Calculated properties

C14H15O22S4Sc3 (space group P-1) by r2SCAN+rVV10 -> average partial charge on scandium by Bader partitioning 2.21 e, average partial charge on hydrogen by Bader partitioning 0.44 e, average partial charge on carbon by Bader partitioning 0.20 e, average partial charge on oxygen by Bader partitioning -1.35 e, average partial charge on sulfur by Bader partitioning 3.42 e
LuSeI (space group Pmmn) by r2SCAN+rVV10 -> convex hull distance ΔE_hull 0.0 meV/atom, cohesive energy Ec 4.77 eV per atom, crystal density 6.33 g cm⁻³, ΔEf with SOC -1.842 eV per atom
Mg3Te2Se (space group Cc), manganese-on-magnesium substitution, 4a position with (x, y, z) = (0.03, 0.42, 0.02) by r2SCAN+rVV10 with HSE06 band edges (remark: further charges may be stable) -> (0/+1) thermodynamic transition level above the valence band edge 0.24 eV, (0/+1) thermodynamic transition level below the conduction band edge 2.96 eV
Cr2ZrGeSe6 (space group Fdd2) by DFT-r2SCAN -> G 33 GPa, modulus of elasticity in tension 81 GPa